{"compound": "Al2Co2PtTi", "space_group": "Amm2", "method": "PBEsol+DMFT", "electronic heat capacity coefficient γ [mJ/(mol K²)]": 19.710}
{"compound": "AsCoCu", "space_group": "F-43m", "method": "PBEsol+DMFT", "electronic heat capacity coefficient γ [mJ/(mol K²)]": 10.521}
{"compound": "AlCu3Ni", "space_group": "Cm", "method": "PBEsol+DMFT", "electronic heat capacity coefficient γ [mJ/(mol K²)]": 11.010}
{"compound": "CMo2N2Zr", "space_group": "Imm2", "method": "PBEsol+DMFT", "electronic heat capacity coefficient γ [mJ/(mol K²)]": 6.888}
{"compound": "HfNi7", "space_group": "P-6m2", "system": "under +3.6% shear between [1-100] and [0001]", "method": "PBEsol+DMFT", "electronic heat capacity coefficient γ [mJ/(mol K²)]": 61.160}
{"compound": "Co3HfZr2", "space_group": "P-3m1", "system": "(10-10) surface plane, t_film = 3.8 Å", "method": "PBEsol+DMFT", "electronic heat capacity coefficient γ [mJ/(mol K²)]": 13.548}
{"compound": "Co5TaZn4", "space_group": "P4/mmm", "method": "PBEsol+DMFT", "electronic heat capacity coefficient γ [mJ/(mol K²)]": 32.64}
{"compound": "CoNiSn", "space_group": "F-43m", "method": "PBEsol+DMFT", "remark": "not the ground state", "electronic heat capacity coefficient γ [mJ/(mol K²)]": 14.967}
{"compound": "AgI4Ni", "space_group": "C2", "system": "under +3% shear between [010] and [100]", "method": "PBEsol+DMFT", "electronic heat capacity coefficient γ [mJ/(mol K²)]": 25.344}
{"compound": "Co3IrRu", "space_group": "Imm2", "method": "PBEsol+DMFT", "electronic heat capacity coefficient γ [mJ/(mol K²)]": 31.560}
{"compound": "Se4TiW", "space_group": "Cmmm", "method": "PBEsol+DMFT", "electronic heat capacity coefficient γ [mJ/(mol K²)]": 12.126}
{"compound": "Ru2Sb2Sc", "space_group": "I4/mmm", "method": "PBEsol+DMFT", "electronic heat capacity coefficient γ [mJ/(mol K²)]": 7.365}
{"compound": "C3Cr2Y2", "space_group": "C2/m", "system": "ε_biax = -1% in the (001) plane", "method": "PBEsol+DMFT", "electronic heat capacity coefficient γ [mJ/(mol K²)]": 12.677}
{"compound": "Ti4Zn", "space_group": "Fmmm", "method": "PBEsol+DMFT", "electronic heat capacity coefficient γ [mJ/(mol K²)]": 19.615}
{"compound": "Heusler AlCo2Nb", "space_group": "Fm-3m", "method": "PBEsol+DMFT", "electronic heat capacity coefficient γ [mJ/(mol K²)]": 27.176}
{"compound": "Ag2CdTe4V", "space_group": "I-42m", "method": "PBEsol+DMFT", "electronic heat capacity coefficient γ [mJ/(mol K²)]": 32.104}